Simulation summary

| Crystal | Space group | Functional | Result |
|---|---|---|---|
| cubic perovskite CsCdBr3 | Pm-3m | r²SCAN | cell volume (Z = 1) 170.5 Å³ |
| Ag2MgSiO4 | I-4, tetragonal | WC | unit-cell volume 206.9 Å³; number of formula units Z 2 |
| Heusler Co2FeGe | - | r2SCAN+D3 | unit-cell volume 183.0 Å³; number of formula units Z 4 |
| ZnBe4S5 | C2, monoclinic | HSE06 | unit cell volume 612.4 Å³; number of atoms in the cell 40 |